DFT results

baddeleyite-type TiO2 [P21/c]
functional: GGA-PBEsol
average distance from the Ti site to its 7 nearest neighbors: 2.018 angstrom